When Hg3Zn2Se2Te3 (Cm) is calculated with r²SCAN, the unit cell volume (20 atoms) is 597.7 Å³ and the volume per atom is 29.89 Å³.
We ran SevenNet-0 (machine-learned potential) on D03 TaW₃ and found that its unit cell volume (16 atoms) is 265.6 Å³ and its volume per atom is 16.60 Å³.
We ran r²SCAN on the barium zinc tin selenide BaZnSnSe₄ (I222) and found that its unit cell volume is 426.4 Å³ and its number of atoms in the cell is 14.
We ran PET-MAD-S 1.6+D3(BJ) (machine-learned potential) on ZrCl₄ (zirconium tetrachloride) (P2/c) and found that its unit cell volume (10 atoms) is 273.7 Å³.
We ran PBEsol on intermetallic LaPd₅ (P6/mmm) and found that its unit cell volume (6 atoms) is 107.6 Å³.
When Ba2PSbO6 (Fm-3m) is calculated with PBEsol, the unit cell volume (40 atoms) is 520.4 Å³.
We ran r²SCAN on Li₅PSe (P4/mmm) and found that its unit cell volume (Z = 1) is 105.1 Å³ and its volume per atom is 15.02 Å³.
We ran SCAN+rVV10 on the barium cadmium antimonide BaCd₂Sb (P4mm) and found that its unit cell volume is 127.9 Å³, its number of formula units Z is 1 and its volume per atom is 31.98 Å³.